Calculated properties

| Crystal | Symmetry | Method | Remark | Result |
|---|---|---|---|---|
| Ba3MgO4 | Cmcm | r²SCAN | - | formation energy -2.78 eV/atom |
| crystalline MoTaC2 on amorphous HfSiO4 with 4.5 O/nm² between them | - | r²SCAN with HSE06 band edges | a learned potential made the glass; doubtful | hole barrier 4.163 eV |
| MgCdSn2P4 | I-4 | r²SCAN and r²SCAN+rVV10 | - | largest Pockels coefficient 3.71 pm/V; largest n3r 103 pm/V; largest n3r over the permittivity along the field 8.79 pm/V |
| Zn2SiS4 | I-42m | r²SCAN | - | electron density of states mass 0.40 m_e; effective density of conduction states at 300 K 6.3e+18 per cm³; distance to the next conduction band 0.25 eV; hole mass 0.96 m_e; hole density of states mass 1.4 m_e; effective density of valence states at 300 K 4.3e+19 per cm³ |